Simulation summary

| formula | symmetry | method | unit cell volume [Å³] | number of formula units Z |
|---|---|---|---|---|
| FeCoIrPt | P4mm, #99 | DFT (r2SCAN) | 53.20 | 1 |